DFT results

Within r²SCAN, AuGa4 (space group Im-3m) is found to have a density ρ of 7.33 g/cm3, a formation energy ΔEcp relative to the most competing phases of 361 meV atom⁻¹, an energy of cohesion of 2.73 eV atom⁻¹ and a total density of states (TDOS) at EF of 0.42 per eV per atom.
Fe2CoP (space group I-4) was studied in GGA-PBE, where its density ρ equals 7.55 g/cm3, its formation energy ΔEcp relative to the most competing phases equals 61 meV atom⁻¹, its energy of cohesion equals 4.94 eV atom⁻¹ and its total density of states (TDOS) at EF equals 0.99 per eV per atom.
MgTiF6 (magnesium fluorotitanate) (space group Imma) was studied in r²SCAN, where its density ρ equals 2.20 g/cm3 and its energy of cohesion equals 5.14 eV atom⁻¹.
NaPdO2 (space group C2/m) was studied in r²SCAN, where its density ρ equals 5.85 g/cm3, its formation energy ΔEcp relative to the most competing phases equals 110 meV atom⁻¹ and its energy of cohesion equals 3.71 eV atom⁻¹.
Within r²SCAN, phenakite-type dilithium tetrafluoroberyllate is found to have a density ρ of 2.19 g/cm3, a formation energy ΔEcp relative to the most competing phases of -8 meV atom⁻¹ and an energy of cohesion of 4.83 eV atom⁻¹.
Within r²SCAN, LiCu2P (space group P-3m1) is found to have a density ρ of 5.30 g/cm3, a formation energy ΔEcp relative to the most competing phases of 47 meV atom⁻¹, an energy of cohesion of 3.52 eV atom⁻¹ and a total density of states (TDOS) at EF of 0.09 per eV per atom.
Lu6MnPb2 (space group P-62m) was studied in r²SCAN, where its density ρ equals 10.57 g/cm3, its energy of cohesion equals 4.23 eV atom⁻¹ and its total density of states (TDOS) at EF equals 0.519 per eV per atom.
Within GGA-PBE, LuSi (space group I41/amd) is found to have a density ρ of 8.41 g/cm3, an energy of cohesion of 5.12 eV atom⁻¹ and a total density of states (TDOS) at EF of 0.62 per eV per atom. As measured, LuSi (Cmcm) has a density of 8.461 g/cm³ (X-ray).